DFT results

With PBE, we obtain for Co2GaAl (P4/mmm) a conventional cell volume of 47.07 Å³ and a number of formula units Z of 1.

With PBEsol, we obtain for Ba3Sr3Se2Te4 (C2) a cell volume of 884.7 Å³ and a number of formula units Z of 2.